crystal; space group; method; unit cell volume (Z = 2) [Å³]
PtPdSi₂; Pmn2₁; GGA-PBE; 121.7